Calculated properties

| compound | symmetry | case | method | result |
|---|---|---|---|---|
| CaPtAl2 | R3m, no. 160 | on the lattice of BaPtAl2 | r²SCAN | in-plane ρ_0 × λ (⊥ c) 14.76 10⁻¹⁶ Ω m²; ρ_0 × λ (∥ c) 14.31 10⁻¹⁶ Ω m² |
| Hf2GaN | R3m, no. 160 | at 10 GPa | PBEsol | in-plane ρ_0 × λ (⊥ c) 13.50 10⁻¹⁶ Ω m²; ρ_0 × λ (∥ c) 21.05 10⁻¹⁶ Ω m² |
| BaSrCa2Cu | P4/mmm, no. 123 | - | PBEsol | in-plane ρ_0 × λ (⊥ c) 26.80 10⁻¹⁶ Ω m²; ρ_0 × λ (∥ c) 26.20 10⁻¹⁶ Ω m²; Poisson's ratio from the Hill-averaged bulk and shear moduli 0.270; speed of sound (longitudinal, polycrystalline) 3.327 km/s; aggregate shear-wave velocity V_S 1.869 km/s; Debye characteristic temperature from elastic data 181.0 K |
| NbPt2Al3 | P4/mmm, no. 123 | - | PBEsol | in-plane ρ_0 × λ (⊥ c) 14.79 10⁻¹⁶ Ω m²; ρ_0 × λ (∥ c) 17.93 10⁻¹⁶ Ω m²; Poisson's ratio from the Hill-averaged bulk and shear moduli 0.360; speed of sound (longitudinal, polycrystalline) 4.972 km/s; aggregate shear-wave velocity V_S 2.328 km/s; Debye characteristic temperature from elastic data 316.5 K |